## Nb2Ti2CN3 in P2/m, on the lattice of Nb2Mo2CN3
GGA-PBEsol results
electron-phonon coupling constant λ: 0.627
electrons' mean free path at 300 K: 3.335 nm

## CrB-type scandium monosilicide in Cmcm
r²SCAN results
electron-phonon coupling constant λ: 0.239
electrons' mean free path at 300 K: 9.192 nm

## In2GaNSb2 in P3m1, -1.5% biaxial strain in the (11-20) plane
GGA-PBEsol results
remark: doubtful
electron-phonon coupling constant λ: 0.518
electrons' mean free path at 300 K: 4.098 nm

## RhPt3 in Pmmm
r²SCAN results
electron-phonon coupling constant λ: 0.667
electrons' mean free path at 300 K: 3.740 nm

## MgAl5 in P-62m, on the lattice of MgGa5
GGA-PBEsol results
electron-phonon coupling constant λ: 0.691
electrons' mean free path at 300 K: 10.28 nm

## Zr2MgAl in Cmmm, on the lattice of Zr2ZnAl
r²SCAN results
electron-phonon coupling constant λ: 0.451
electrons' mean free path at 300 K: 4.782 nm

## La2RuP in Amm2
r²SCAN results
electron-phonon coupling constant λ: 0.977
electrons' mean free path at 300 K: 1.901 nm

## Zr2NbCN in C2
r²SCAN results
electron-phonon coupling constant λ: 0.318
electrons' mean free path at 300 K: 6.112 nm

## TiMo3 in Cmcm
r²SCAN results
electron-phonon coupling constant λ: 0.351
electrons' mean free path at 300 K: 9.555 nm

## RuCuZn2 in Fm-3m
r²SCAN results
electron-phonon coupling constant λ: 0.128
electrons' mean free path at 300 K: 23.16 nm